Computed values

Within r2SCAN, ordered VW0.5Mo0.5 [P4/mmm] is found to have a C_abs/V of a small sphere in water (400–700 nm) of 11 μm²/μm³ and a C_abs/V of a small sphere in water (700–1350 nm) of 4.3 μm²/μm³.